Simulation summary

| formula | space group | functional | result |
|---|---|---|---|
| Re4Fe7RhSi4 | #215 | DFT-r2SCAN | unit cell volume (16 atoms) 194.5 Å³; volume per atom 12.15 Å³ |
| Mg2ZnCdO4 | #12 | DFT-PBEsol | unit cell volume 166.1 Å³; number of formula units Z 2 |
| Cs2MgSnS4 | #121 | DFT-r2SCAN | unit cell volume (Z = 2) 483.8 Å³ |
| Ta2NiAs | #11 | MACE-MPA-0 (machine-learned potential) | unit cell volume (8 atoms) 121.7 Å³ |
| BaTi2N3 | #71 | DFT-HSE06 | unit cell volume (12 atoms) 157.7 Å³ |
| HfZrTiN3 | #44 | SevenNet-0 (machine-learned potential) | unit cell volume (12 atoms) 135.6 Å³ |
| Pb4SnS5 | #12 | DFT-PBEsol | unit cell volume 506.2 Å³; number of formula units Z 2 |
| tetragonal cesium azide | - | DFT-r2SCAN | unit cell volume (16 atoms) 348.6 Å³ |
| Sn2Ge3C | #156 | DFT-r2SCAN | unit cell volume 134.8 Å³; number of formula units Z 1 |
| Hg3ZnSe2STe | #8 | DFT-PBEsol | unit cell volume (16 atoms) 440.2 Å³ |
| TaNbAu | #129 | PET-MAD-S 1.6 (machine-learned potential) | unit cell volume 106.6 Å³; number of formula units Z 2 |
| strontium digallide | #191 | DFT-PBEsol | unit cell volume (3 atoms) 75.15 Å³ |
| Pd2Ni3GeSi3 | #38 | PET-OMat-S (machine-learned potential) | unit cell volume 237.8 Å³; number of atoms in the cell 18; volume per atom 13.21 Å³ |
| CeCr4Al8 | I4/mmm | DFT-r2SCAN | unit cell volume (Z = 2) 431.1 Å³ |
| Cs2Hg3Cl8 | #12 | r2SCAN+rVV10 | unit cell volume 876.7 Å³; number of atoms in the cell 26 |
| TbAlSi2 | #164 | DFT-r2SCAN | unit cell volume (Z = 2) 157.2 Å³; volume per atom 19.65 Å³ |
| A15 Ti3Ir | - | r2SCAN+D3(BJ)-ATM | unit cell volume (8 atoms) 123.5 Å³ |
| ScCo2RuB2 | #65 | DFT-PBE | unit cell volume 133.0 Å³; number of formula units Z 2 |
| cubic manganese hexafluorozirconate | - | TPSS | unit cell volume 566.5 Å³; number of formula units Z 4; volume per atom 17.70 Å³ |
| BaSiN2 | #64 | DFT-r2SCAN | unit cell volume (32 atoms) 487.7 Å³; volume per atom 15.24 Å³ |
| yellow indium(I) chloride | - | r2SCANh | unit cell volume (64 atoms) 1902 Å³ |
| Sr3B8O13F4 | #8 | DFT-r2SCAN | unit cell volume 518.6 Å³; number of formula units Z 2 |
| Ti2Pt3 | #63 | DFT-HSE06 | unit cell volume 309.4 Å³; number of atoms in the cell 20 |
| TlTaF6 | R-3 | DFT-r2SCAN | unit cell volume (hexagonal axes) 391.4 Å³; number of formula units Z 3; volume per atom 16.31 Å³ |